Computed values

| formula | symmetry | case | functional | lowest optical phonon at the zone centre (negative if imaginary) [cm⁻¹] |
|---|---|---|---|---|
| CaNi3 | R-3m | - | DFT-HSE06 | -49.39 |
| Al6P3SbAs2 | Cm | same cell size and shape as Ga6P3SbAs2 | MACE-MPA-0 (machine-learned potential) | 67.51 |
| YNi4Cu | F-43m | - | SevenNet-0 (machine-learned potential) | 91.78 |
| Rh4Fe | R-3m | - | PET-OMat-S (machine-learned potential) | 72.12 |
| NbRh | P2/m | - | DFT-r2SCAN | 73.23 |
| BaPb2SnTe4 | P2/m | - | DFT-r2SCAN | -56.90 |
| MgMoSe4 | C2/c | +3% biaxial strain in the (010) plane | r2SCAN+rVV10 | -39.15 |
| Sc2Ni2Si | Immm | - | DFT-r2SCAN | 166.3 |
| SrCaSi | P42/mmc | - | DFT-PBEsol | 51.29 |
| Ag5Sn | R32 | - | DFT (LDA) | 70.02 |
| InAl2GaBAs5 | Cm | +3% biaxial strain in the (001) plane | DFT-HSE06 | 60.52 |
| Mg3Sc2Os | P4/mmm | - | AM05 | 94.03 |